Calculated properties

Calculations on Heusler TiCo2Mn with optB88-vdW yield a conventional cell volume of 197.9 Å³, a number of formula units Z of 4 and a volume per atom of 12.37 Å³.

Calculations on GeO (I4/m) with r2SCAN+rVV10 yield a cell volume (16 atoms) of 271.6 Å³.

With PBE+D3(BJ), we obtain for As1 Cs1 H2 O4 (P21) a volume of the unit cell (16 atoms) of 264.2 Å³ and a volume per atom of 16.51 Å³.

Calculations on CuAlSeS (I212121) with B3LYP yield a volume of the conventional unit cell (Z = 4) of 337.6 Å³.

With HSE, we obtain for Mg2 Mn1 O6 W1 (R3) a unit cell volume (hexagonal axes, Z = 3) of 326.1 Å³ and a volume per atom of 10.87 Å³.

Calculations on Ba2 Ge1 O4 (I4/mmm) with MACE-MPA-0 (machine-learned potential) yield a unit cell volume of 216.2 Å³ and a number of atoms in the cell of 14.

With HSE, we obtain for Cd2 Mg1 Te4 Zn1 (Pmm2) a unit-cell volume of 265.8 Å³ and a number of formula units Z of 1.

With PET-OMat-S (machine-learned potential), we obtain for Fe3NiB2 (Fmm2) a cell volume V of 215.9 Å³ and a number of formula units Z of 4.

With optB88-vdW, we obtain for Au1 Cu1 Sn8 (C222) a unit cell volume (Z = 2) of 510.8 Å³ and a volume per atom of 25.54 Å³.

Calculations on LiSr2AsO (P4/mmm) with DFT-LDA yield a unit cell volume (5 atoms) of 100.1 Å³.

With r²SCAN, we obtain for C1 N4 Zr5 (P63/mmc) a unit cell volume of 246.2 Å³ and a number of formula units Z of 2.

Calculations on O1 S2 Sb2 (P4/nmm) with rev-vdW-DF2 yield a volume of the unit cell of 200.3 Å³ and a number of formula units Z of 2.